Task: estimate the DFT (r2SCAN) result for intermetallic La3Zn3Sn2 in Cmcm.
Answer: plasma frequency 1.91 eV, rms Fermi velocity 2.56 ×10⁵ m/s, resistivity times mean free path 37.4 ×10⁻¹⁶ Ω m², lowest plasma frequency 1.45 eV, highest plasma frequency 2.42 eV and resistivity times mean free path along best axis 23.6 ×10⁻¹⁶ Ω m²

Q: What does r2SCAN with HSE06 band edges give for a substitutional S impurity at the O site in β-Cs2I4O11 (atomic position 4e: 0.4, 0.03, 0.61) (remark: further charges may be stable)?
A: The zero phonon line (electron capture at charge +2) is 2.53 eV and the classical barrier to nonradiative capture (electron capture at charge +2) is 0.02 eV.

Task: estimate the DFT (PBEsol) result for the cesium osmium fluoride CsOsF6 in R-3m (using the FrOsF6 cell parameters).
Answer: largest spin moment on one atom 1.589 μB

Q: What does DFT (r2SCAN) give for the magnesium sulfide MgS in R3m (remark: signs depend on the cell's orientation)?
A: The ions' part of the Pockels coefficient (r33) is 0.99 pm/V, the ions' part of the Pockels coefficient (r13) is -0.43 pm/V, the ions' part of the Pockels coefficient (r51) is -0.40 pm/V and the ions' part of the Pockels coefficient (r22) is -0.19 pm/V.

Task: estimate the DFT (r2SCAN) result for intermetallic ScTaRu2 in P4/mmm.
Answer: unscreened plasma energy of free electrons 3.73 eV, least unscreened plasma energy over polarisations 3.35 eV, lowest plasmon 12.84 eV, sunlight absorbed by an opaque piece 47 %, daylight through a 10 nm film 17 % and width of hyperbolic range 0.00 eV

Q: What does r2SCAN+rVV10 give for the silver indium aluminum telluride Ag2InAlTe4 in I-4 (at 300 kelvin)?
A: The median free path (heat carriers) is 82 nm, the median speed (heat carriers) is 1.5 km/s and the median lifetime (heat carriers) is 54 ps.

Task: estimate the r2SCAN with spin–orbit coupling result for negative charge carriers (e⁻) in strontium indium phosphide SrIn2P2 in R-3m (remark: The undoped crystal's own electrons and holes change the coefficient by 10 μV/K or more up to 10¹⁸ per cm³ at 900 K, and the second set's often at heavier doping and lower temperature too. Those values hang on the gap, and on giving electrons and holes the same relaxation time. r2SCAN usually makes a gap too narrow. HSE06 gives these bands a gap of 0.95 eV).
Answer: highest power factor over relaxation time (with a coefficient of at least 100 microvolt per K, 300 K) 30 ×10¹⁰ W/(m K² s)

Task: estimate the CAM-B3LYP result for a substitutional Mo impurity at the Nb site in BrI2NbO in C2/m (sublattice concentration 1/6).
Answer: calculated widest gap near the Fermi level 3.672 eV, calculated gap between filled and empty levels 3.672 eV and net spin moment of the cell 1 μB